Computed values

Ga2Al3As5 (No. 119) | LDA | volume of the conventional unit cell 446.7 Å³ | number of atoms in the cell 20
SrSnN2 (No. 166) | r2SCAN+rVV10 | cell volume V (hexagonal axes, 12 atoms) 171.7 Å³